Q: What does PBE0 give for the N–N complex (NO–NO) in α-quartz SiO2?
A: The binding energy (positive if they attract) (N_O(0) + N_O(+1) → N_O–N_O(+1)) is 2.23 eV, the binding energy (positive if they attract) (N_O(-1) + N_O(0) → N_O–N_O(-1)) is 0.28 eV and the binding energy (positive if they attract) (N_O(-1) + N_O(-1) → N_O–N_O(-2)) is -0.84 eV.